Calculated properties

1T-TaS2 contact to single-layer palladium disulfide | r2SCAN+rVV10 | unrelaxed work of separation 0.280 J/m² | spacing 3.09 Å | work function of the contact 5.19 eV | change of vacuum level on adding the sheet -0.0219 eV
iron(100) (Im-3m)/titanium carbide (100) (Fm-3m) | r2SCAN+rVV10 | work of separation 3.14 J/m² | shortest distance across 2.01 Å | contact potential -0.581 eV
Hf16.67Si16.67O66.67 glass, Ni in an interstitial position, averaged over sites | HSE06 hybrid DFT (remark: this method failed its lab check; a learned potential made the glass) | effective correlation energy U (charge +1) 1.64 eV
GaSnSb [P-3m1], +3% axial strain along [1-100] at fixed cross-section | DFT (PBEsol) | density of states within about 0.2 eV of the Fermi level 0.058 states/eV per atom | energy relative to the unstrained cell 6.446 meV/atom | uniaxial stress, positive in tension 2.171 GPa
CrMnCoSi [F-43m] | r2SCAN meta-GGA | bulk modulus 164 GPa
RbNa2H3 [Immm] | r2SCAN meta-GGA | electron effective mass 0.68 electron masses
FeCoNi2 [Cmmm] | r2SCAN meta-GGA | volume 10.9 Å³ per atom
Mg2HgZn2Se5 [I-4m2], holes | r2SCAN with spin–orbit coupling | highest power factor over relaxation time (300 K) 8.3 ×10¹⁰ W/(m K² s) | highest power factor over relaxation time (600 K) 20 ×10¹⁰ W/(m K² s) | highest power factor over relaxation time (900 K) 30 ×10¹⁰ W/(m K² s)
B1 yttrium monoarsenide | r2SCAN meta-GGA | superconducting temperature at other mu star (0.10) 0.00 K | superconducting temperature at other mu star (0.16) 0.00 K
K3TlAc2O6 [C2/m] | r2SCAN meta-GGA | distance to the next valence band 0.00 eV
FeI2 [C2/m] | r2SCAN+U+rVV10 | layer electron affinity 3.94 eV | layer thickness between outermost nuclei 3.25 Å | layer strain when freed 0.0 % | layer spacing in the crystal 6.77 Å | shortest contact between layers 4.21 Å
ordered ZnTe0.5Se0.5 [P3m1], electron trapped by its own lattice distortion | r2SCAN+rVV10 (remark: no self-trapped carrier was found) | trapping energy 0.00 eV
gallium germanium telluride (0001) (R-3m)/yttrium orthoaluminate (110) (Pnma) | r2SCAN+rVV10 with HSE06 band edges | valence offset (film less substrate) 3.15 eV | conduction offset (film less substrate) -3.40 eV
Cs2KPa2O7 [I4/mmm] | r2SCAN meta-GGA | electrons per atom (filled shells, Cs 5p) 5.9 | band centre from the Fermi level (filled shells, Cs 5p) -6.95 eV | electrons per atom (filled shells, K 3p) 6.0 | band centre from the Fermi level (filled shells, K 3p) -11.99 eV | electrons per atom (filled shells, Pa 6d) 1.7 | band centre from the Fermi level (filled shells, Pa 6d) -2.65 eV
BiOI on GaGeTe | HSE06 with r2SCAN's spin-orbit shift | calculated lower sheet's gap 1.58 eV | calculated upper sheet's gap 2.01 eV
amorphous AlN, interstitial Ag | HSE06 hybrid DFT (remark: this method missed its lab check in oxides; a learned potential made the glass) | standard deviation over sites of the vertical level above valence band (charge +2 to +1) 0.55 eV
BaRuTeO6 [P312] | r2SCAN meta-GGA | rms displacement at 298 K (Ba, c) 0.079 Å | rms displacement at 298 K (Ba, perpendicular to c) 0.104 Å | rms displacement at 298 K (Ru, c) 0.080 Å | rms displacement at 298 K (Ru, perpendicular to c) 0.066 Å | rms displacement at 298 K (Te, c) 0.081 Å | rms displacement at 298 K (Te, perpendicular to c) 0.065 Å
YTiGe3 [P63/mmc] | r2SCAN meta-GGA | volume 19.3 Å³ per atom
TaVMn2 [Pmma] | r2SCAN meta-GGA | quadrupole coupling size (V) 0.633 MHz | highest NQR line (V) 0.123 MHz
YAg3Sc2Te6 [C2/m] | r2SCAN+rVV10 | bulk modulus 57 GPa
Ni2MnIrO8 [Cmmm] | r2SCAN+U | reflectance (450 nm) 27 % | reflectance (550 nm) 33 % | reflectance (633 nm) 37 % | reflectance (650 nm) 38 %
TlCa2IrO6 [C2/m] | HSE06 hybrid DFT (remark: without scattering by spins) | lattice thermal conductivity along a at 300 K by the Boltzmann equation in HSE06 1.77 W/(m K) | lattice thermal conductivity along b at 300 K by the Boltzmann equation in HSE06 9.35 W/(m K) | lattice thermal conductivity along c at 300 K by the Boltzmann equation in HSE06 2.63 W/(m K) | mean lattice thermal conductivity with one isotope of each element at 300 K by the Boltzmann equation in HSE06 4.60 W/(m K) | lattice thermal conductivity in its best direction at 300 K by the Boltzmann equation in HSE06 9.35 W/(m K)
MoRuNi2 [C2/m] | vdW-DF | density of states within about 0.4 eV of the Fermi level 0.962 states/eV per atom
CaCu6Al6 [Immm] | r2SCAN meta-GGA | elastic constant (C11) 217 GPa | elastic constant (C12) 51.1 GPa | elastic constant (C13) 65.5 GPa | elastic constant (C22) 257 GPa | elastic constant (C23) 37.2 GPa | elastic constant (C33) 238 GPa
Li2HgSiSe4 [Pmn21] | WC (remark: doubtful: it includes the strain energy of another functional's geometry) | formation energy -0.71 eV per atom
Fe5Ir7 [Cmmm], (0 4 1) facet | r2SCAN meta-GGA | surface energy 2.50 J/m²
Mn3NbZn8 [P3m1], at 10 gigapascals | r2SCAN meta-GGA | change in volume -8.106 %
ZnTiSb2O6 [Pm] | r2SCAN meta-GGA | mean Bader charge (Zn) 1.38 e | mean Bader charge (Ti) 2.29 e | mean Bader charge (Sb) 1.96 e | mean Bader charge (O) -1.26 e
Ba2LaSbO6 [R-3], vacancy on the O sublattice | HSE06 hybrid DFT | transition level above valence band (+2/0) 2.96 eV | transition level below conduction band (+2/0) 2.90 eV
hexagonal zirconium(II) oxide, at 5 gigapascals | r2SCAN meta-GGA | change in volume -2.240 %
CuZn2AlS4 [I-42m], Li on Zn's site, in the growth that favours it most | r2SCAN with HSE06 band edges (remark: further charges may be stable) | formation energy with Fermi level in mid gap -0.18 eV
ordered ZrTe0.5Se1.5 [C2/m] | r2SCAN+rVV10 | energy above hull 6 meV/atom | cohesive energy 5.20 eV/atom | density 5.56 g/cm³ | formation energy with spin-orbit coupling -1.434 eV/atom